According to r2SCAN meta-GGA, VSb(SeO<sub>3</sub>)<sub>4</sub> (space group #14) has a cell volume (36 atoms) of 528.1 Å³ and a volume per atom of 14.67 Å³.
According to SevenNet-l3i5 (machine-learned potential), Cd<sub>4</sub>N<sub>3</sub> (space group #139) has a conventional cell volume of 217.3 Å³ and a number of atoms in the cell of 14.
According to r2SCAN meta-GGA, Pb<sub>2</sub>Hg<sub>4</sub>CdF<sub>10</sub> (space group #123) has a conventional cell volume of 571.2 Å³ and a number of formula units Z of 2.
At the HSE06 hybrid DFT level, LaLuScMg<sub>3</sub> (space group #139) shows a unit cell volume (24 atoms) of 648.5 Å³.
According to GAM, HfZrCS (space group #160) has a unit-cell volume (hexagonal axes) of 181.5 Å³, a number of atoms in the cell of 12 and a volume per atom of 15.13 Å³.
According to Stillinger-Weber (force field), Zn<sub>7</sub>S<sub>2</sub>Se<sub>3</sub>Te<sub>2</sub> (space group #160) has a cell volume (hexagonal axes) of 998.0 Å³, a number of formula units Z of 3 and a volume per atom of 23.76 Å³.
At the PET-OMat-S (machine-learned potential) level, rutile TiO<sub>2</sub> shows a unit cell volume (6 atoms) of 64.22 Å³.
At the mBEEF level, TiFeO<sub>3</sub> (space group #38) shows a unit cell volume of 117.6 Å³ and a number of formula units Z of 2.
At the DFT (PBEsol) level, Ru<sub>5</sub>Rh (space group #189) shows a cell volume (6 atoms) of 80.03 Å³.
At the r2SCAN+U level, FeF<sub>3</sub> (space group #63) shows a unit cell volume of 217.0 Å³ and a number of atoms in the cell of 16.
At the r2SCAN meta-GGA level, Fe2NiBe3 (space group R-3m) shows a unit cell volume (hexagonal axes, 18 atoms) of 168.3 Å³.
At the MACE-MPA-0 (machine-learned potential) level, IrPtAl<sub>2</sub> (space group #65) shows a volume of the conventional unit cell of 113.8 Å³, a number of atoms in the cell of 8 and a volume per atom of 14.22 Å³.
According to DFT (PBEsol), CaAgZn (space group C2/m) has a unit cell volume (Z = 4) of 252.7 Å³.
At the EAM (force field) level, CoPtPd<sub>4</sub>Ni<sub>2</sub> (space group #160) shows a cell volume (hexagonal axes, Z = 3) of 326.4 Å³.
According to N12, K<sub>2</sub>PdS<sub>2</sub> (space group #36) has a unit-cell volume (20 atoms) of 489.4 Å³.
At the SevenNet-l3i5 (machine-learned potential) level, In<sub>5</sub>Al<sub>2</sub>As<sub>4</sub>P<sub>3</sub> (space group #160) shows a conventional cell volume (hexagonal axes) of 1110 Å³, a number of atoms in the cell of 42 and a volume per atom of 26.44 Å³.